First-principles data

compound	symmetry	method	remark	result
Zr<sub>4</sub>Sc	I4/m	DFT (r2SCAN)	-	volume of the unit cell (10 atoms) 234.0 Å³
Li<sub>3</sub>KGeO<sub>4</sub>	P-1	DFT (r2SCAN)	-	volume of the unit cell (Z = 4) 409.3 Å³
Al<sub>2</sub>PAs	Pm	GFN1-xTB (tight binding)	-	volume of the unit cell 85.79 Å³; number of formula units Z 1
TiN	P-62m	PET-OMat-S (machine-learned potential)	-	volume of the unit cell (Z = 3) 63.45 Å³
Na	P63/mmc	SevenNet-0 (machine-learned potential)	-	volume of the unit cell 75.05 Å³; number of atoms in the cell 2
GaMn<sub>2</sub>B	Pmn2<sub>1</sub>	SevenNet-l3i5 (machine-learned potential)	-	volume of the unit cell (8 atoms) 87.72 Å³
Tl<sub>31</sub>BiP<sub>16</sub>O<sub>56</sub>	P1	DFT (r2SCAN)	-	volume of the unit cell 1792 Å³; number of formula units Z 1; volume per atom 17.23 Å³
CuGePSe	R3m	HSEsol	-	volume of the unit cell (hexagonal axes, 12 atoms) 238.1 Å³; volume per atom 19.84 Å³
WC-type VN	P-6m2	DFT (PBE)	-	volume of the unit cell (Z = 1) 17.25 Å³
Al<sub>2</sub>CuAg	P-6m2	EAM (force field)	doubtful: it relaxed to a cell whose proportions differ from the given one's by over 8%	volume of the unit cell (4 atoms) 62.45 Å³
HgCd<sub>4</sub>SeTe<sub>4</sub>	I-4m2	DFT-LDA	-	volume of the unit cell 639.9 Å³; number of atoms in the cell 20; volume per atom 32.00 Å³
SrC<sub>2</sub>	C2/m	DFT (PBEsol)	-	volume of the unit cell 225.5 Å³; number of atoms in the cell 12